DFT results

We ran GFN1-xTB (tight binding) on CdPb<sub>4</sub>Se<sub>5</sub> in I4/mmm ((110) plane strained biaxially by +2%, remaining dimensions unchanged) and found that its E(ε) − E(0) is 11.59 meV/atom and its mean in-plane stress σ<sub>∥</sub> (positive = tensile) is 3.228 GPa.
We ran AM05 on Al3NAs2 in I-4m2 (-1.5% uniaxial strain along [110]) and found that its E(ε) − E(0) is 1.423 meV/atom and its uniaxial stress (tension positive) is -1.675 GPa.
When Fe5Co4Ni in P4/m (+4.5% shear strain between [100] and [001]) is calculated with MACE-MPA-0 (machine-learned potential), the E(ε) − E(0) is 10.38 meV/atom and the shearing stress is 6.333 GPa.
We ran rev-vdW-DF2 on Ga<sub>7</sub>AlSe<sub>5</sub>S<sub>3</sub> in P3m1 (biaxially strained by +1.5% in the (0001) plane) and found that its E(ε) − E(0) is 3.271 meV/atom and its mean in-plane stress σ<sub>∥</sub> (positive = tensile) is 1.623 GPa.
When Zn<sub>2</sub>Si<sub>2</sub>PAs<sub>3</sub> in C2 (biaxially strained by +2% in the (001) plane) is calculated with DFT (r2SCAN), the E(ε) − E(0) is 8.077 meV/atom and the mean in-plane stress σ<sub>∥</sub> (positive = tensile) is 3.037 GPa.
When Ga4AlBAs6 in P3m1 (-1% biaxial strain in the (11-20) plane) is calculated with DFT (r2SCAN), the E(ε) − E(0) is 2.310 meV/atom and the mean in-plane stress σ<sub>∥</sub> (positive = tensile) is -1.770 GPa.
We ran DFT (PBEsol) on Ba<sub>2</sub>CuInO<sub>3</sub>S in P4/nmm (under +4.5% shear between [110] and [001]) (remark: doubtful: the cells may differ in a second way, such as a distortion that only some of them made, so their differences needn't come from the stated change) and found that its E(ε) − E(0) is 4.803 meV/atom.
When MgCd<sub>3</sub>S<sub>4</sub> in P-43m (biaxially strained by -0.8% in the (001) plane) is calculated with DFT (r2SCAN), the E(ε) − E(0) is 0.482 meV/atom and the mean in-plane stress σ<sub>∥</sub> (positive = tensile) is -0.396 GPa.
We ran GFN1-xTB (tight binding) on InGa<sub>5</sub>As<sub>6</sub> in P31m (uniaxial strain ε = +1.5% along [11-20]) and found that its E(ε) − E(0) is 1.313 meV/atom and its uniaxial stress (tension positive) is 1.176 GPa.
We ran MACE-MPA-0 (machine-learned potential) on Ag2Zn in I4/mmm (+2.4% biaxial strain in the (100) plane) (remark: doubtful: it relaxed to a cell whose proportions differ from the given one's by over 8%) and found that its E(ε) − E(0) is 4.520 meV/atom and its mean in-plane stress σ<sub>∥</sub> (positive = tensile) is 1.651 GPa.
When Li<sub>7</sub>TaO<sub>6</sub> in R3 (biaxially strained by +2.4% in the (0001) plane) is calculated with DFT (PBEsol), the E(ε) − E(0) is 5.553 meV/atom and the mean in-plane stress σ<sub>∥</sub> (positive = tensile) is 3.900 GPa.
When SrO<sub>2</sub> in I4/mmm (uniaxial strain ε = +1% along [100]) is calculated with DFT (r2SCAN), the E(ε) − E(0) is 0.649 meV/atom and the uniaxial stress (tension positive) is 1.470 GPa.
When beta-Si3N4 in P63/m (+1.12% shear strain between [0001] and [1-100]) is calculated with DFT (PBEsol), the E(ε) − E(0) is 0.396 meV/atom and the shearing stress is 1.082 GPa.
When Ti<sub>5</sub>Pd<sub>2</sub>NiSi<sub>8</sub> in Pm ((001) plane strained biaxially by +2%, remaining dimensions unchanged) is calculated with PET-OMat-S (machine-learned potential), the E(ε) − E(0) is 10.69 meV/atom and the mean in-plane stress σ<sub>∥</sub> (positive = tensile) is 5.533 GPa.
When WFe<sub>2</sub>Ni in P4/mmm (biaxially strained by -0.8% in the (001) plane) is calculated with PET-OMat-S (machine-learned potential), the E(ε) − E(0) is 1.405 meV/atom and the mean in-plane stress σ<sub>∥</sub> (positive = tensile) is -2.463 GPa.
We ran MACE-MPA-0 (machine-learned potential) on In<sub>6</sub>WO<sub>12</sub> in R-3 (biaxially strained by +1.6% in the (10-10) plane) and found that its E(ε) − E(0) is 4.467 meV/atom and its mean in-plane stress σ<sub>∥</sub> (positive = tensile) is 3.374 GPa.
We ran SevenNet-l3i5 (machine-learned potential) on ZrTi<sub>7</sub>Au<sub>2</sub>Ag<sub>2</sub> in I4mm (biaxially strained by +1.5% in the (001) plane) and found that its E(ε) − E(0) is 0.975 meV/atom and its mean in-plane stress σ<sub>∥</sub> (positive = tensile) is 0.554 GPa.
We ran MACE-MPA-0 (machine-learned potential) on cubic perovskite SrFeO<sub>3</sub> in Pm-3m (uniaxial strain ε = +1.5% along [001]) and found that its E(ε) − E(0) is 1.502 meV/atom and its uniaxial stress (tension positive) is 2.625 GPa.
When Sc<sub>2</sub>GaP in Cmcm (biaxially strained by +1% in the (001) plane) is calculated with MACE-MPA-0 (machine-learned potential), the E(ε) − E(0) is 1.826 meV/atom and the mean in-plane stress σ<sub>∥</sub> (positive = tensile) is 1.466 GPa.
We ran MACE-MPA-0 (machine-learned potential) on Pd4Cu3Ge in I4/mmm (+1.2% biaxial strain in the (001) plane) and found that its E(ε) − E(0) is 0.517 meV/atom and its mean in-plane stress σ<sub>∥</sub> (positive = tensile) is 0.615 GPa.
When Mg<sub>2</sub>STe in R3m (biaxially strained by +1.5% in the (0001) plane) is calculated with PET-MAD-S 1.6 (machine-learned potential), the E(ε) − E(0) is 3.299 meV/atom and the mean in-plane stress σ<sub>∥</sub> (positive = tensile) is 1.213 GPa.
We ran SevenNet-0 (machine-learned potential) on CuCr2S4 in I41/amd (-1% biaxial strain in the (001) plane) and found that its E(ε) − E(0) is 1.391 meV/atom and its mean in-plane stress σ<sub>∥</sub> (positive = tensile) is -1.312 GPa.
When CrRh<sub>3</sub> in Pm-3m (biaxially strained by +1% in the (001) plane) is calculated with MACE-MPA-0 (machine-learned potential), the E(ε) − E(0) is 3.842 meV/atom and the mean in-plane stress σ<sub>∥</sub> (positive = tensile) is 4.342 GPa.
We ran PET-OMat-S (machine-learned potential) on Sn<sub>4</sub>Ge<sub>5</sub>Si<sub>5</sub> in R3m ((0001) plane strained biaxially by +2%, remaining dimensions unchanged) and found that its E(ε) − E(0) is 8.448 meV/atom and its mean in-plane stress σ<sub>∥</sub> (positive = tensile) is 2.497 GPa.
When Na2Se5 in C2/m (+0.75% shear strain between [001] and [010]) is calculated with MACE-MPA-0 (machine-learned potential), the E(ε) − E(0) is 0.030 meV/atom and the shearing stress is 0.045 GPa.
We ran MACE-MPA-0 (machine-learned potential) on Ge<sub>7</sub>Si in P-4m2 (biaxially strained by -1.6% in the (001) plane) and found that its E(ε) − E(0) is 4.404 meV/atom and its mean in-plane stress σ<sub>∥</sub> (positive = tensile) is -1.948 GPa.
We ran MACE-MPA-0 (machine-learned potential) on Mn<sub>2</sub>B in I4/mcm (biaxially strained by -1% in the (100) plane) and found that its E(ε) − E(0) is 2.739 meV/atom and its mean in-plane stress σ<sub>∥</sub> (positive = tensile) is -5.062 GPa.
When GaAlBAs<sub>3</sub> in P3m1 (biaxially strained by +1.5% in the (0001) plane) is calculated with SevenNet-0 (machine-learned potential), the E(ε) − E(0) is 3.572 meV/atom and the mean in-plane stress σ<sub>∥</sub> (positive = tensile) is 1.868 GPa.
When Ca3Sb2S4Te2 in R-3m (+0.75% biaxial strain in the (0001) plane) is calculated with MACE-MPA-0+D3(BJ) (machine-learned potential), the E(ε) − E(0) is 0.799 meV/atom and the mean in-plane stress σ<sub>∥</sub> (positive = tensile) is 0.651 GPa.
When LuAgSSe in R-3m (biaxially strained by +1.5% in the (11-20) plane) is calculated with DFT (PBEsol), the E(ε) − E(0) is 1.896 meV/atom and the mean in-plane stress σ<sub>∥</sub> (positive = tensile) is 0.933 GPa.
When In2TeSe in Cm (+3% uniaxial strain along [010], other dimensions held) is calculated with rVV10 (remark: doubtful: it relaxed to a cell whose proportions differ from the given one's by over 8%), the E(ε) − E(0) is 4.964 meV/atom and the uniaxial stress (tension positive) is 1.656 GPa.
We ran PET-OMat-S (machine-learned potential) on MgZnO2 in Cm (+1.6% biaxial strain in the (001) plane, other dimensions held) and found that its E(ε) − E(0) is 5.155 meV/atom and its mean in-plane stress σ<sub>∥</sub> (positive = tensile) is 4.083 GPa.